Simulation summary

formula  symmetry  case  method  result
Sr2Ga2SiO7  P21  evaluated at temperature T = 600 K  r2SCAN  κL,a 1.3 W/(m K); lattice thermal conductivity along the b axis 1.6 W/(m K); lattice thermal conductivity κl in the c direction 1.5 W/(m K)
Li3CaP2 (lithium calcium phosphide)  Immm  -  r2SCAN  valence-band separation Ev1 − Ev2 0.13 eV